Computed values

1. Bi3CuO6 (space group P2/m, no. 10), (110) slab, top layer O, then O and BiO, from the bulk band edges: DFT (r2SCAN) valence band maximum below the vacuum level 5.71 eV
2. dipotassium pentafluoroaluminate (space group P4/mmm, no. 123), (101) slab, top layer KF, then 2 F, from the bulk band edges: hybrid DFT (HSE06) valence band maximum below the vacuum level 8.27 eV
3. CsSnSe3 (space group P-1, no. 2), (010) slab, top layer Cs, then Se, from the bulk band edges: r²SCAN+rVV10 valence band maximum below the vacuum level 4.68 eV
4. stannite Ag2CdSnS4, (102) slab, top layer Ag2CdSnS4, then Ag2CdSnS4, from the bulk band edges: hybrid DFT (HSE06) valence band maximum below the vacuum level 6.36 eV
5. Rb2VF2Cl4 (space group C2/m, no. 12), (110) slab, 22.4 Å thick: hybrid DFT (HSE06) valence band maximum below the vacuum level 7.61 eV
6. Cd3TeSe2 (space group Fdd2, no. 43), (010) slab, top layer Se, then Cd2Te, from the bulk band edges: r²SCAN+rVV10 valence band maximum below the vacuum level 5.81 eV
7. Er2TeS2 (space group Immm), (011) surface: r²SCAN+rVV10 (remark: 4f levels left out) valence band maximum below the vacuum level 5.89 eV
8. InWO4 (space group Cmmm), (111) surface, ending in O over O and InW, from the bulk band edges: hybrid DFT (HSE06) valence band maximum below the vacuum level 5.44 eV
9. Cs2BiTe2I (space group P-3m1, no. 164), (01-12) slab: r²SCAN+rVV10 valence band maximum below the vacuum level 4.43 eV
10. AlWO4 (space group C2/m), (20-1) surface: r²SCAN+U valence band maximum below the vacuum level 6.08 eV
11. Sr5Si2N6 (space group C2/c, no. 15), (11-1) slab, top layer Sr, then N, from the bulk band edges: hybrid DFT (HSE06) valence band maximum below the vacuum level 2.34 eV
12. Ga4SbAs3 (space group P-43m, no. 215), (210) slab, top layer a half layer of SbAs, then Ga, from the bulk band edges: hybrid DFT (HSE06) valence band maximum below the vacuum level 5.12 eV
13. Cd3ZnTe4 (space group I-42m, no. 121), (110) slab, top layer CdZnTe2, then Te, from the bulk band edges: r²SCAN+rVV10 valence band maximum below the vacuum level 5.51 eV
14. HfSSe, neutral selenium-on-hafnium antisite defect (next to 2 S and 4 Se) in a sheet, calculated in a cell of 36 atoms: hybrid DFT (HSE06) valence band maximum below the vacuum level 6.61 eV
15. Ni4SiO7 (space group P63, no. 173), (11-20) slab: r²SCAN+U valence band maximum below the vacuum level 5.93 eV
16. Pb3SnTe4 (space group P4/mmm, no. 123), (111) slab, top layer SnTe, then PbTe, from the bulk band edges: hybrid DFT (HSE06) valence band maximum below the vacuum level 4.37 eV
17. K2IrO4 (space group C2/m, no. 12), (001) slab, 11.6 Å thick: hybrid DFT (HSE06) valence band maximum below the vacuum level 4.13 eV
18. La2Te4O11 (space group C2/c, no. 15), (001) slab, top layer a half layer of O, then Te, from the bulk band edges: hybrid DFT (HSE06) valence band maximum below the vacuum level 6.27 eV
19. Ta2Ni3S8 (space group Pbam), (110) surface, no spin: DFT (r2SCAN) valence band maximum below the vacuum level 5.69 eV
20. Li2HCl (space group R-3m, no. 166), (11-20) slab, 15.0 Å thick: DFT (r2SCAN) valence band maximum below the vacuum level 5.75 eV
21. GaGeO3 (space group P-31m, no. 162), (0001) slab, top layer Ge, then 3 O, from the bulk band edges: DFT (r2SCAN) valence band maximum below the vacuum level 6.54 eV
22. SrCaZnSb2 (space group Cmc21, no. 36), (100) slab, top layer SrCaZnSb2, then SrCaZnSb2, from the bulk band edges: r²SCAN+rVV10 valence band maximum below the vacuum level 3.73 eV
23. tetragonal inverse spinel magnesium orthostannate, (100) slab, top layer a half layer of O, then a half layer of Mg, a half layer of O and MgSn, from the bulk band edges: hybrid DFT (HSE06) valence band maximum below the vacuum level 7.51 eV
24. ZrP2O7 (space group Pa-3), (100) surface, ending in O over P, from the bulk band edges: hybrid DFT (HSE06) valence band maximum below the vacuum level 10.76 eV